Calculated properties

Q: What does SCAN give for Be2GeSiBi4 (space group I-4) (remark: doubtful: it includes the strain energy of another functional's geometry)?
A: The ΔH_f is 0.28 eV atom⁻¹.

Q: What does r²SCAN give for PaPuZr2N4 (space group P2/m)?
A: The ΔH_f is -1.84 eV atom⁻¹.

Task: estimate the r²SCAN+rVV10 result for r-boron monosulfide (space group R-3m).
Answer: ΔH_f -0.54 eV atom⁻¹

Q: What does r²SCAN give for Mg6PdAu (space group I4/mmm)?
A: The ΔH_f is -0.36 eV atom⁻¹.

Task: estimate the rev-vdW-DF2 result for LaZnGa (space group Imm2) (remark: doubtful: it includes the strain energy of another functional's geometry).
Answer: ΔH_f -0.55 eV atom⁻¹

Q: What does AM05 give for FePt3Ni2 (space group Cmmm) (remark: doubtful: it includes the strain energy of another functional's geometry)?
A: The ΔH_f is -0.16 eV atom⁻¹.

Q: What does r²SCAN give for RuGe (space group Pm-3m)?
A: The ΔH_f is -0.21 eV atom⁻¹.

Q: What does r²SCAN+rVV10 give for AgAlSnSe4 (space group I-4)?
A: The ΔH_f is -0.58 eV atom⁻¹.

Task: estimate the r²SCAN result for inverse perovskite Sc3InC.
Answer: ΔH_f -0.81 eV atom⁻¹

Q: What does BEEF-vdW give for MgZnZr6O2 (space group Fm-3m)?
A: The ΔH_f is -1.05 eV atom⁻¹.

Task: estimate the PET-OMAD-S (machine-learned potential) result for PbSi4C3Ge2 (space group Cm).
Answer: ΔH_f 0.34 eV atom⁻¹

Q: What does r²SCAN give for hexagonal ZrPt3?
A: The ΔH_f is -1.12 eV atom⁻¹.
Experimentally, ZrPt3 (P63/mmc) has a formation enthalpy of -1.43 eV/atom (298 K).

Task: estimate the TPSS result for Hf2AuAl (space group I4/mmm) (remark: doubtful: it includes the strain energy of another functional's geometry).
Answer: ΔH_f -0.41 eV atom⁻¹

Q: What does r²SCAN+rVV10 give for RbAgPb2Cl7 (space group I-4m2)?
A: The ΔH_f is -1.30 eV atom⁻¹.

Task: estimate the r²SCAN result for Zr3SnO8 (space group Cmm2) (no spin).
Answer: ΔH_f -3.22 eV atom⁻¹

Task: estimate the r²SCAN result for Cd2Rh2O7 (space group Fd-3m).
Answer: ΔH_f -0.95 eV atom⁻¹

Task: estimate the r²SCAN result for IrCu4Zn (space group Cmmm).
Answer: ΔH_f -0.04 eV atom⁻¹

Task: estimate the r²SCAN result for Ti2RhPtAl2 (space group P-6m2).
Answer: ΔH_f -0.90 eV atom⁻¹

Q: What does r²SCAN+rVV10 give for CsTaPS6 (space group P21/c)?
A: The ΔH_f is -0.92 eV atom⁻¹.

Q: What does MS0 give for TaTi3C2N2 (space group P3m1) (remark: doubtful: it includes the strain energy of another functional's geometry)?
A: The ΔH_f is -0.91 eV atom⁻¹.

Q: What does r²SCAN+rVV10 give for Cr2S2IBr (space group Pmm2)?
A: The ΔH_f is -0.96 eV atom⁻¹.

Task: estimate the r²SCAN result for Sc4Pt3Ge (space group R-3m).
Answer: ΔH_f -1.15 eV atom⁻¹

Q: What does LDA give for BaVI4 (space group P2/m) (remark: doubtful: it includes the strain energy of another functional's geometry)?
A: The ΔH_f is -1.29 eV atom⁻¹.

Task: estimate the r²SCAN+rVV10 result for AuInMoS4 (space group P-3).
Answer: ΔH_f -0.62 eV atom⁻¹